Simulation summary

Compound	Symmetry	Theory	Result
Sc3Sn	Pm-3m	r²SCAN	elastic constant C11 111 GPa; elastic constant C12 49.2 GPa; elastic constant C44 59.6 GPa
Ba2Sc2(B2O5)(BO3)2	C2/c	r²SCAN	elastic constant C11 212 GPa; elastic constant C12 73.3 GPa; elastic constant C13 72.4 GPa; elastic constant C22 195 GPa; elastic constant C23 49.4 GPa; elastic constant C33 143 GPa
LaAuZnAl2	I-4m2	r²SCAN	elastic constant C11 151 GPa; elastic constant C12 38.5 GPa; elastic constant C13 69.1 GPa; elastic constant C33 140 GPa; elastic constant C44 40.6 GPa; elastic constant C66 36.6 GPa
SbSeS5	P1	r2SCAN+rVV10	elastic constant C24 1.3 GPa; elastic constant C25 -0.1 GPa; elastic constant C26 -0.4 GPa; elastic constant C34 -0.3 GPa; elastic constant C35 1.5 GPa; elastic constant C36 -1.0 GPa
WRu5Si4	P4/mmm	r²SCAN	elastic constant C11 559 GPa; elastic constant C12 144 GPa; elastic constant C13 181 GPa; elastic constant C33 511 GPa; elastic constant C44 92.6 GPa; elastic constant C66 105 GPa
Ce(HPO3)2	P-3m1	r2SCAN+rVV10	elastic constant C11 121 GPa; elastic constant C12 48.0 GPa; elastic constant C13 21.4 GPa; elastic constant C33 21.6 GPa; elastic constant C44 9.5 GPa; elastic constant C14 7.4 GPa
BaLaON	Pmc21	r²SCAN	elastic constant C44 26.9 GPa; elastic constant C55 32.4 GPa; elastic constant C66 7.2 GPa
C20H28CuN10O8	P-1	r2SCAN+rVV10	elastic constant C45 -1.1 GPa; elastic constant C46 -1.9 GPa; elastic constant C56 -1.4 GPa
YCuP	P-6m2	r²SCAN	elastic constant C11 251 GPa; elastic constant C12 84.2 GPa; elastic constant C13 54.0 GPa; elastic constant C33 184 GPa; elastic constant C44 78.4 GPa
Ag2HgSiTe4	I-42m	r2SCAN+rVV10	elastic constant C11 59.1 GPa; elastic constant C12 41.2 GPa; elastic constant C13 42.7 GPa; elastic constant C33 59.0 GPa; elastic constant C44 18.8 GPa; elastic constant C66 19.9 GPa
Si(NH3)2F4·2NH3	Cmce	r2SCAN+rVV10	elastic constant C11 42.0 GPa; elastic constant C12 25.3 GPa; elastic constant C13 12.6 GPa; elastic constant C22 33.0 GPa; elastic constant C23 14.3 GPa; elastic constant C33 23.8 GPa
Fe3Al2Si3O12	Cc	r2SCAN+U	elastic constant C46 0.1 GPa
Tb2O2Te (terbium oxytelluride)	I4/mmm	r²SCAN	elastic constant C11 199 GPa; elastic constant C12 46.7 GPa; elastic constant C13 42.9 GPa; elastic constant C33 136 GPa; elastic constant C44 23.5 GPa; elastic constant C66 65.2 GPa
Ti4FeCo3	P4/mmm	r²SCAN	elastic constant C11 273 GPa; elastic constant C12 97.7 GPa; elastic constant C13 90.2 GPa; elastic constant C33 280 GPa; elastic constant C44 86.7 GPa; elastic constant C66 95.3 GPa
Ti3Pd4In2	C2/m	r²SCAN	elastic constant C11 222 GPa; elastic constant C12 132 GPa; elastic constant C13 99.8 GPa; elastic constant C22 215 GPa; elastic constant C23 99.0 GPa; elastic constant C33 224 GPa
C16H14K2N6O5	C2	r2SCAN+rVV10	elastic constant C11 29.7 GPa; elastic constant C12 11.2 GPa; elastic constant C13 10.1 GPa; elastic constant C22 25.0 GPa; elastic constant C23 16.0 GPa; elastic constant C33 19.7 GPa